DFT results

## ordered TiTe1.25S0.75 [Cm, No. 8]
r²SCAN+rVV10 results
remark: doubtful: it includes the strain energy of another functional's geometry
ΔH_f: -1.10 eV atom⁻¹

## MgScGaO4 [Imma], interstitial H, in the growth that favours it most
r²SCAN with HSE06 band edges results
formation energy E_f of the defect with charge +1 for a Fermi level at the top of the valence band: -1.80 eV
formation energy E_f of the defect with charge -1 for a Fermi level at the top of the valence band: 6.54 eV

## ordered ZnTe0.5Se0.5 (100) surface [P-4m2, No. 115], top layer ZnSe, then ZnTe, from the bulk band edges
r²SCAN+rVV10 results
surface EA: 4.02 eV

## CsBiCr2O8 [P-3, No. 147]
r2SCAN meta-GGA results
convex hull distance ΔE_hull: 0.0 meV per atom
energy of cohesion: 4.57 eV atom⁻¹
density: 4.23 g cm⁻³
E_form (SOC): -1.797 eV atom⁻¹

## ordered In0.25Ga0.25Al0.5P [R3m, No. 160]
GFN1-xTB (tight binding) results
V/N: 22.8 Å³/atom

## rhombohedral Bi2Te2Se(0001) with a cubic PbS(111) overlayer
r²SCAN+rVV10 results
work per unit area to separate the interface into two free surfaces: 0.31 J m⁻²
shortest interfacial contact distance: 3.51 Å

## NbWPt14 [P4/mmm, No. 123]
r2SCAN meta-GGA results
Nb-4d N(E_F) per eV per Nb atom: 0.36
W-5d N(E_F) per eV per W atom: 0.79
Pt-5d N(E_F) per eV per Pt atom: 0.74

## Mg12IrIn6 [R-3, No. 148]
r2SCAN meta-GGA results
free-carrier plasma energy without interband screening: 3.97 eV
minimum principal-axis bare plasma energy ħω_p,min: 3.85 eV
lowest volume plasmon energy E_p: 11.90 eV
plasmonic quality factor −ε_1/ε_2 at 633 nm: 1.0
fraction of incident sunlight absorbed by an opaque specimen: 21 %
T_vis of a 10 nm film: 17 %

## Sr3AlGe3 [C2/m, No. 12]
r2SCAN meta-GGA results
maximum ρλ over the transport axes: 123 ×10⁻¹⁶ Ω m²

## CuHg2BS4 [I-4, No. 82], substitutional Si impurity at the B site, at the defect's most favorable μ limit
r²SCAN with HSE06 band edges results
remark: further charges may be stable
midgap formation energy: 0.05 eV

## BaSi6ON8 [Imm2, No. 44], substitutional Mn impurity at the Si site, 8e site (0.2, 0.34, 0.97)
HSE06 hybrid DFT results
(2-/3-) charge transition level above the VBM: 5.58 eV
(2-/3-) charge transition level below the CBM: 0.04 eV

## Cs2Zn2CrTe4 [C2/m]
r²SCAN+rVV10 shifted to the HSE06 gap results
long-wavelength index of refraction: 2.42
high-frequency dielectric constant: 5.84
refractive index n (λ = 589 nm): 2.60
birefringence Δn at long wavelengths: 0.119
birefringence (λ = 589 nm): 0.178
threshold energy for direct absorption of 1 per micrometer: 2.83 eV

## Im-3m W(110) on P-4m2 AlInAs2(001) [zincblende (100)]
r²SCAN+rVV10 results
remark: this method failed a lab check: work of separation
work per unit area to separate the interface into two free surfaces: 2.34 J m⁻²

## BaBr2·2H2O [C2/c, No. 15]
r2SCAN meta-GGA results
rms atomic displacement of barium per Cartesian direction at 298 K: 0.129 Å
rms atomic displacement of oxygen per Cartesian direction at 298 K: 0.143 Å
rms atomic displacement of hydrogen per Cartesian direction at 298 K: 0.204 Å
rms atomic displacement of bromine per Cartesian direction at 298 K: 0.144 Å

## MgHgSe2 [P3m1]
r²SCAN and r²SCAN+rVV10 results
highest longitudinal-optic (LO) polar mode frequency: 308 cm^-1

## Ba2PdSi [R3m, No. 160]
r²SCAN+rVV10 results
shear modulus G: 6.0 GPa
E: 16.3 GPa
Poisson's ratio: 0.35
density: 4.56 g cm⁻³
bulk modulus (K): 16.7 GPa
A^U: 11

## CaLa4Y3Se8 [R-3m]
r²SCAN+rVV10 results
width of the energy range where the principal components of Re ε differ in sign: 0.00 eV
average interband ε₂ between 800 and 2500 nm: 5.7

## Mn2Pt9Zn [P4/mmm, No. 123]
r2SCAN meta-GGA results
electronic density of states N(E_F) with SO coupling: 0.77 per eV per atom
E_coh (SOC): 4.97 eV atom⁻¹

## ZrSiO4 [I4_1/amd, No. 141]
PBE0 results
ΔH_f: -3.30 eV atom⁻¹
experimental value: formation enthalpy -2035.5 kJ/mol (zircon, 298 K, drop solution calorimetry)

## AgIn5Se8 [P-42m], temperature: 300
HSE06 hybrid DFT results
largest eigenvalue of the κ_l tensor at 300 K (HSE06 + BTE): 3.06 W/m·K
direction-averaged LTC in the isotopically pure limit at 300 K (phonon BTE at the HSE06 level): 2.55 W/m·K
proportion of heat-carrying phonon scattering due to 4-phonon interactions at 300 K (Peierls-Boltzmann equation, HSE06 hybrid functional): 19.4 %
MFP below which phonons contribute 50% of κ_lat at 300 K (HSE06, BTE): 65.2 nm
phonon thermal conductivity along a at 300 K from the BTE with HSE06 force constants: 3.06 W/m·K
b-axis lattice thermal conductivity at 300 K (HSE06, phonon BTE): 3.06 W/m·K

## Y6SeO12 [R-3, No. 148], substitutional Nd impurity at the Y site, at the chemical potentials of the host's decomposition phases
r²SCAN with HSE06 band edges results
remark: further charges may be stable
midgap formation energy: 0.60 eV

## KWTeO6 [P-31c, No. 163]
r2SCAN meta-GGA results
shortest W–O distance: 1.94 Å
shortest Te–O distance: 2.01 Å
shortest K–O distance: 2.81 Å

## Sr2AlNbO6 [C2/m, No. 12]
BLYP results
ΔH_f: -3.33 eV atom⁻¹

## Ba8Pd2Pt [C2/m]
r2SCAN meta-GGA results
remark: metallic, and in good metals electrons carry most of the heat
B/G: 2.66
longitudinal wave velocity: 2.22 km s⁻¹
shear sound velocity: 1.11 km s⁻¹
average sound velocity: 1.25 km s⁻¹
Debye temperature θ_D: 103 K
theoretical minimum κ_L: 0.19 W/m·K

## TiCoPt6 [P4/mmm, No. 123]
r2SCAN meta-GGA results
fractional change in magnetic moment per fractional change in volume: 0.52
bulk modulus (K): 250 GPa

## K2HgSe2 [I4/mmm, No. 139]
r2SCAN meta-GGA results
orientationally averaged effective hole mass (harmonic average): 1.040 m_0

## Mg5Zn24 [I-43m, No. 217]
r2SCAN meta-GGA results
V/N: 15.2 Å³/atom

## TlNdSe2 [R-3m, No. 166]
HSE06+D3 results
ΔH_f: -1.56 eV atom⁻¹

## tetragonal ZrO2(001) with a C15 YRh2(100) overlayer
r²SCAN+rVV10 results
remark: this method failed a lab check: work of separation
work per unit area to separate the interface into two free surfaces: 2.13 J m⁻²

## Ta2Nb3Mo2 [R-3m], (0001) surface
r2SCAN meta-GGA results
surface energy per unit area: 2.80 J m⁻²

## Y4FeGa12 [Im-3m, No. 229]
r2SCAN meta-GGA results
450 nm reflectance: 64 %
550 nm reflectance: 62 %
633 nm reflectance: 62 %
650 nm reflectance: 62 %

## Ca2AlGeP [P2_1/m, No. 11]
r2SCAN meta-GGA results
average on-site force constant of Ca: 72 N/m
average on-site force constant of Al: 132 N/m
average on-site force constant of Ge: 106 N/m
average on-site force constant of P: 106 N/m